First-principles data

When Sr2AuAs in Fm-3m is calculated with r2SCAN, the cell volume is 441.6 Å³ and the number of atoms in the cell is 16.